C10H14N8NiO2 (C2/m) by r2SCAN+rVV10 => Curie Weiss temperature -1.8 K
beta-pyrochlore KO6Os2 by r²SCAN (remark: The state that began with all its spins parallel has lost its moments, and lies 57 meV per spin above this order in r2SCAN, which is far less than parallel spins do in the model. So its spins don't follow the model, and none of these values can be relied on) => Curie Weiss temperature -865 K
Br6HfMn (P-31c, #163) by r2SCAN+U+rVV10 => Curie Weiss temperature -3.0 K
AgCuSbO4 (Imma) by r2SCAN+U => Curie Weiss temperature 48 K
BaCrF8In2 (P-1, #2) by r2SCAN+U => Curie Weiss temperature 1.8 K
elpasolite-type F6FeH8N2Na by r2SCAN+U => Curie Weiss temperature -3.7 K
BGaNiO4 (Cmcm, #63) by r2SCAN+U => Curie Weiss temperature -24 K
Tl3Zn2NiF9 (P-3m1) by r2SCAN+U => Curie Weiss temperature -9.6 K
Rb2NaFeF6 (Fm-3m) by r2SCAN+U => Curie Weiss temperature -4.2 K
FeO8P2Rb3 (C2/m, #12) by r2SCAN+U => Curie Weiss temperature -40 K
Ga2InSc5 (I4/mcm, #140) by r²SCAN => Curie Weiss temperature 61 K
C20H26CoF8N4O10 (P-1, #2) by r2SCAN+rVV10 => Curie Weiss temperature -0.49 K
Ba3MnNb2O9 (P-3m1, #164) by r2SCAN+U => Curie Weiss temperature -26 K
LiAg5F8 (C2) by r²SCAN => Curie Weiss temperature -40 K
B2O6Sr2V (R-3m, #166) by r2SCAN+U => Curie Weiss temperature -20 K
F2ORu (P21/c, #14) by r²SCAN => Curie Weiss temperature -181 K
Br4CoNaRb (P21/m, #11) by r2SCAN+U+rVV10 => Curie Weiss temperature -6.1 K
AgCaF8Zn2 (I-4m2, #119) by r²SCAN => Curie Weiss temperature -48 K
GeNiRh2 (Fmmm, #69) by r²SCAN => Curie Weiss temperature 169 K
AgNiScF6 (P-31c) by r2SCAN+U => Curie Weiss temperature -0.45 K
FeO6Sr3Y (R-3c, #167) by r2SCAN+U => Curie Weiss temperature -14 K
melilite-type CoK2O7V2 by r2SCAN+U => Curie Weiss temperature 2.5 K
CGd2N2O2 (P-3m1, #164) by r²SCAN => Curie Weiss temperature -24 K
Bi2NiO6 (Pnnm) by r2SCAN+U => Curie Weiss temperature -10 K